DFT results

Calculations on Mg₂RhGa₃ [P6₃/mmc, hexagonal] with r²SCAN yield an ε_2^inter(0.5 eV) of 48, an ε_2^inter(0.75 eV) of 34, an ε_2^inter(1 eV) of 23, an ε_2^inter(1.25 eV) of 18, an ε_2^inter(1.5 eV) of 20 and an ε_2^inter(2 eV) of 28.

Calculations on Li₇CmO₆ [P1, triclinic] with r²SCAN yield an abs(m_s) on Cm (SOC) of 4.74 Bohr magnetons and a total spin magnetic moment with spin-orbit coupling of 4.89 μB per formula unit.